First-principles data

When Hf2GeSiO8 in C2/m is calculated with PBEsol, the unit cell volume is 254.3 Å³ and the number of formula units Z is 2. We ran PET-OMat-S (machine-learned potential) on Nb<sub>3</sub>TiTa<sub>2</sub> in #166 and found that its unit cell volume (hexagonal axes) is 331.3 Å³, its number of atoms in the cell is 18 and its volume per atom is 18.41 Å³. When SnSi3O8 in C2/m is calculated with PBEsol, the unit cell volume is 211.9 Å³ and the number of formula units Z is 2. When MgCdZn2O4 in Amm2 is calculated with PET-OMat-S (machine-learned potential), the unit cell volume is 224.7 Å³ and the number of atoms in the cell is 16. When awaruite (Ni<sub>3</sub>Fe) is calculated with r²SCAN, the unit cell volume is 43.40 Å³ and the number of atoms in the cell is 4. When Li2BeGeSe4 in I-4 is calculated with r²SCAN, the unit cell volume is 346.4 Å³, the number of atoms in the cell is 16 and the volume per atom is 21.65 Å³. We ran PBEsol on Al in #141 and found that its unit cell volume (4 atoms) is 75.08 Å³. We ran PBE on SrTiO3 in P4mm and found that its unit cell volume (5 atoms) is 61.61 Å³ and its volume per atom is 12.32 Å³. We ran rSCAN on Mg<sub>4</sub>PbP<sub>2</sub>Bi<sub>2</sub> in #123 and found that its unit cell volume (Z = 1) is 249.1 Å³ and its volume per atom is 27.68 Å³. When SnSiGe2O8 in P2/m is calculated with PBE, the unit cell volume (12 atoms) is 119.7 Å³. When Pb<sub>3</sub>SnSe<sub>2</sub>Te<sub>2</sub> in #6 is calculated with PBEsol, the unit cell volume is 246.6 Å³ and the number of formula units Z is 1. We ran r2SCAN+rVV10 on Pb in Fm-3m and found that its unit cell volume (4 atoms) is 122.0 Å³ and its volume per atom is 30.51 Å³. We ran rVV10 on CoPt<sub>2</sub>Fe in #47 and found that its unit cell volume (Z = 1) is 56.47 Å³. We ran HSE06 on AuTlS<sub>2</sub> in #127 and found that its unit cell volume (Z = 2) is 206.9 Å³. When AuGd<sub>3</sub>O<sub>6</sub> in #2 is calculated with r²SCAN, the unit cell volume (10 atoms) is 141.0 Å³. When ZnHgSSe in P2/m is calculated with MS0, the unit cell volume (8 atoms) is 160.6 Å³ and the volume per atom is 20.07 Å³.